With HSE06, we obtain for interstitial C in amorphous SrTiO3 (mean over sites) (remark: this method failed its lab check; a learned potential made the glass) a trap level E_t − E_v (2+/-) of 3.67 eV, a trap depth E_c − E_t (2+/-) of 1.14 eV, a trap level E_t − E_v (+/2-) of 3.70 eV and a trap depth E_c − E_t (+/2-) of 1.11 eV.
With r²SCAN+rVV10 with HSE06 band edges, we obtain for a Mg-on-Al substitution (Mg_Al) in tetragonal GaAlSb2 in P-4m2 a trap level E_t − E_v (0/-) of 0.02 eV and a trap depth E_c − E_t (0/-) of 1.08 eV.
Calculations on the Al vacancy (V_Al) in monoclinic CaAlSiO4F in C2/c with DD-RSH-CAM (remark: further charges may be stable) yield a trap level E_t − E_v (+/0) of 2.17 eV, a trap depth E_c − E_t (+/0) of 7.45 eV, a trap level E_t − E_v (2-/3-) of 4.13 eV and a trap depth E_c − E_t (2-/3-) of 5.49 eV.
Calculations on a F-on-O substitution (F_O) in tetragonal Ba2HfTiO6 in P4mm (site 1b, x/a = 0.5, y/b = 0.5, z/c = 0.96) with HSE06 (remark: further charges may be stable) yield a trap level E_t − E_v (+/0) of 3.42 eV and a trap depth E_c − E_t (+/0) of 0.64 eV.